formula; symmetry; method; result
Sr2HgF6; Immm; r²SCAN; "average volume of strontium atoms by Bader partitioning 16.2 Å^3; average volume of mercury atoms by Bader partitioning 17.8 Å^3; average volume of fluorine atoms by Bader partitioning 14.7 Å^3"
Ti2CuSn; I4/mmm; r²SCAN; cell volume per atom 16.7 Å3/atom
Sc4AgGa3; P4/mmm; r²SCAN; "L* (CIELAB colour) 78; a* (CIELAB colour) 1; CIELAB yellow-blue coordinate b* 5; C* (CIELAB color) 5"
VSc₂Te₄; Cm; r²SCAN+rVV10; "minimum vanadium–tellurium bond distance d_min 2.81 angstrom; minimum scandium–tellurium bond distance d_min 2.83 angstrom"